DFT results

| Crystal | Space group | Method | Result |
|---|---|---|---|
| BiRhCa | Pnma, orthorhombic | r2SCAN+rVV10 | conventional cell volume (Z = 4) 273.2 Å³; volume per atom 22.77 Å³ |
| AlVO$_{3}$ | R$\bar{3}$, rhombohedral | SevenNet-0 (machine-learned potential) | conventional cell volume (hexagonal axes, 30 atoms) 291.4 Å³ |
| Ag2CoAl3 | P3m1 | DFT (PBEsol) | conventional cell volume (6 atoms) 90.04 Å³ |
| CuCdPt$_{2}$ | P4mm, tetragonal | PET-OMAD-S (machine-learned potential) | conventional cell volume (4 atoms) 59.86 Å³; volume per atom 14.96 Å³ |
| CdMg$_{3}$F$_{8}$ | P2/m, monoclinic | DFT (r2SCAN) | conventional cell volume 142.0 Å³; number of atoms in the cell 12 |
| ZrSi3C4 | P-4m2 | DFT (PBEsol) | conventional cell volume 93.54 Å³; number of formula units Z 1 |
| Heusler AlHfCu$_{2}$ | Fm$\bar{3}$m, cubic | DFT (r2SCAN) | conventional cell volume 233.8 Å³; number of atoms in the cell 16; volume per atom 14.61 Å³ |
| Ru$_{3}$Ni$_{3}$Ta$_{2}$ | Pmmm, orthorhombic | DFT (r2SCAN) | conventional cell volume 106.4 Å³; number of formula units Z 1 |
| rhombohedral graphite (C) | - | GFN1-xTB (tight binding) | conventional cell volume (hexagonal axes, 6 atoms) 51.32 Å³ |
| SnZrSe4 | C2/m | rev-vdW-DF2 | conventional cell volume 316.3 Å³; number of formula units Z 2 |
| CuAu$_{2}$Pt$_{3}$ | P$\bar{3}$m1, trigonal | hybrid DFT (HSE06) | conventional cell volume (6 atoms) 92.51 Å³ |
| Cd$_{5}$Sc$_{6}$Si | Cmmm, orthorhombic | r2SCAN+D3(BJ) | conventional cell volume 494.5 Å³; number of atoms in the cell 24; volume per atom 20.61 Å³ |
| AgAu$_{2}$Sb | P4/mmm, tetragonal | PBEsol+D3(BJ) | conventional cell volume (Z = 1) 81.32 Å³; volume per atom 20.33 Å³ |
| PbMgO$_{2}$ | P4mm, tetragonal | rev-vdW-DF2 | conventional cell volume (4 atoms) 70.03 Å³ |
| BiSr$_{2}$BaNa$_{3}$Sb$_{2}$ | Amm2, orthorhombic | r2SCAN+rVV10 | conventional cell volume 594.5 Å³; number of formula units Z 2 |
| Lu$_{2}$SiO$_{5}$ | I4$_{1}$/amd, tetragonal | PET-MAD-S 1.6 (machine-learned potential) | conventional cell volume (Z = 4) 443.4 Å³ |